Formula & Space group & Case & Functional & Remark & Result \\
\hline
cubic double perovskite strontium aluminum niobate & - & V$_{\mathrm{O}}$ & r²SCAN with HSE06 band edges & - & spectral width of the emission at T = 300 K (h⁺ capture, initial q = +1) 0.67 eV \\
barium metaniobate (BaNb$_{2}$O$_{6}$) & Pbam & O$_{\mathrm{i}}$ & r²SCAN with HSE06 band edges & - & emission FWHM at 300 K for electron capture in charge state -1 0.75 eV \\
ZrP$_{2}$S$_{6}$ & P4$_{2}$/m & As$_{\mathrm{S}}$, 4j site at (0.18, 0.84, 0) & r²SCAN with HSE06 band edges & - & spectral width of the emission at T = 300 K (h⁺ capture, initial q = -1) 0.37 eV \\
Al$_{2}$SiTe & I$\bar{4}$2d & Ce$_{\mathrm{Al}}$ & r²SCAN+rVV10 with HSE06 band edges & - & emission FWHM at 300 K for electron capture in charge state +1 0.31 eV \\
Bi2Al4O9 & Pbam & Fe on Al's site, site 4e at 0 0 0.26 & r²SCAN with HSE06 band edges & - & emission FWHM at 300 K for electron capture in charge state +1 0.74 eV \\
bismuth thiophosphate (BiPS$_{4}$) & Ibca & Sn$_{\mathrm{Bi}}$, 8e site (0, 0.25, 0.11) & r²SCAN+rVV10 with HSE06 band edges & - & emission FWHM at 300 K for electron capture in charge state 0 0.44 eV \\
2H-zinc sulphide & - & S$_{\mathrm{Zn}}$ & HSE06 hybrid DFT & - & spectral width of the emission at T = 300 K (h⁺ capture, initial q = -1) 0.53 eV \\
BiAgF$_{4}$ & P4/mmm & V$_{\mathrm{F}}$ & r²SCAN with HSE06 band edges & - & spectral width of the emission at T = 300 K (h⁺ capture, initial q = -1) 0.63 eV \\
cubic dysprosia & - & P$_{\mathrm{O}}$ & r²SCAN with HSE06 band edges & further charges may be stable & spectral width of the emission at T = 300 K (h⁺ capture, initial q = -1) 0.59 eV \\
TiSr$_{6}$O$_{8}$ & Fm$\bar{3}$m & Li$_{\mathrm{Sr}}$ & r²SCAN with HSE06 band edges & - & emission FWHM at 300 K for electron capture in charge state 0 0.67 eV \\
wurtzite zinc telluride & - & Co$_{\mathrm{Zn}}$ & r²SCAN+rVV10 with HSE06 band edges & - & spectral width of the emission at T = 300 K (h⁺ capture, initial q = -1) 0.21 eV \\
antifluorite potassium telluride & - & V$_{\mathrm{K}}$ & r²SCAN+rVV10 with HSE06 band edges & further charges may be stable & emission FWHM at 300 K for electron capture in charge state 0 0.36 eV \\
copper aluminum ditelluride (CuAlTe$_{2}$) & I$\bar{4}$2d & F$_{\mathrm{Te}}$ & r²SCAN+rVV10 with HSE06 band edges & - & spectral width of the emission at T = 300 K (h⁺ capture, initial q = 0) 0.40 eV \\
BiS2 & C2/m & Cl on S's site, site 4i at 0.16 0 0.84 & r²SCAN+rVV10 with HSE06 band edges & - & spectral width of the emission at T = 300 K (h⁺ capture, initial q = -1) 0.38 eV \\
gallium selenide (GaSe) & C2/m & Br$_{\mathrm{Se}}$, 4i position, fractional coordinates 0.04, 0, 0.33 & r²SCAN+rVV10 with HSE06 band edges & - & spectral width of the emission at T = 300 K (h⁺ capture, initial q = -1) 0.44 eV \\
Na$_4$MgTeO$_6$ & C2 & Na-site Ho, site multiplicity 2, Wyckoff letter b, coordinates 0, 0.16, 0.5 & r²SCAN with HSE06 band edges & further charges may be stable & spectral width of the emission at T = 300 K (h⁺ capture, initial q = 0) 0.67 eV \\
Hf$_{2}$ON$_{2}$ & P1 & Fe$_{\mathrm{Hf}}$, site at 0.04 0.25 0.78, multiplicity 1, Wyckoff letter a & r²SCAN with HSE06 band edges & further charges may be stable & spectral width of the emission at T = 300 K (h⁺ capture, initial q = -2) 0.52 eV \\
ordered Ga$_{0.5}$Al$_{0.5}$N & P3m1 & N$_{\mathrm{Ga}}$ & r²SCAN with HSE06 band edges & - & emission FWHM at 300 K for electron capture in charge state +1 0.56 eV \\
B-tantala & C2/c & Ta$_{\mathrm{i}}$ & r²SCAN with HSE06 band edges & further charges may be stable & spectral width of the emission at T = 300 K (h⁺ capture, initial q = +3) 0.61 eV \\
Cd$_{2}$SO$_{6}$H$_{2}$ & C2/c & N$_{\mathrm{O}}$, 8f site at (0.11, 0.42, 0.41) & r²SCAN with HSE06 band edges & - & spectral width of the emission at T = 300 K (h⁺ capture, initial q = -1) 0.67 eV \\
Ga3AlP4 & I-42m & P vacancy & r²SCAN with HSE06 band edges & further charges may be stable & spectral width of the emission at T = 300 K (h⁺ capture, initial q = 0) 0.36 eV \\
UCaBa$_{2}$O$_{6}$ & C2/m & F$_{\mathrm{O}}$, 4i position, fractional coordinates 0.27, 0, 0.19 & r²SCAN with HSE06 band edges & - & spectral width of the emission at T = 300 K (h⁺ capture, initial q = 0) 0.63 eV \\
Be2GeSiP4 & I-4 & P vacancy & r²SCAN with HSE06 band edges & - & spectral width of the emission at T = 300 K (h⁺ capture, initial q = 0) 0.23 eV \\
Mg2Si2AsP3 & C2 & Si on Mg's site & r²SCAN with HSE06 band edges & - & spectral width of the emission at T = 300 K (h⁺ capture, initial q = +1) 0.36 eV \\
GaScSr$_{2}$S$_{5}$ & Cmc2$_{1}$ & Mg$_{\mathrm{Sc}}$ & r²SCAN with HSE06 band edges & - & emission FWHM at 300 K for electron capture in charge state 0 0.44 eV \\
Mg$_{2}$SeO$_{3}$F$_{2}$ & Pnma & H$_{\mathrm{i}}$ & r²SCAN with HSE06 band edges & - & emission FWHM at 300 K for electron capture in charge state +1 0.95 eV \\
rutile zinc fluoride & P4$_{2}$/mnm & S$_{\mathrm{F}}$ & r²SCAN with HSE06 band edges & further charges may be stable & spectral width of the emission at T = 300 K (h⁺ capture, initial q = -1) 0.73 eV \\
rubidium lanthanum tungstate (RbLaW$_{2}$O$_{8}$) & C2/m & vanadium incorporated on the tungsten sublattice, 4i position, fractional coordinates 0.3, 0, 0.07 & r²SCAN with HSE06 band edges & - & emission FWHM at 300 K for electron capture in charge state 0 0.61 eV \\
Ga7BN8 & Cm & C on N's site, site 4b at 0.08 0.28 0.53 & r²SCAN with HSE06 band edges & - & emission FWHM at 300 K for electron capture in charge state 0 0.49 eV \\
C22H14 & P21 & N on C's site, site 2a at 0.4 0.46 0.58 & r²SCAN+rVV10 with HSE06 band edges & - & emission FWHM at 300 K for electron capture in charge state +1 0.35 eV \\
karrooite (magnesium dititanate) & - & Ni$_{\mathrm{Mg}}$ & r²SCAN with HSE06 band edges & - & emission FWHM at 300 K for electron capture in charge state +1 0.58 eV \\
sodium zinc phosphate (NaZnPO$_{4}$) & P2$_{1}$/c & Pm$_{\mathrm{Na}}$ & r²SCAN with HSE06 band edges & further charges may be stable & spectral width of the emission at T = 300 K (h⁺ capture, initial q = 0) 0.68 eV \\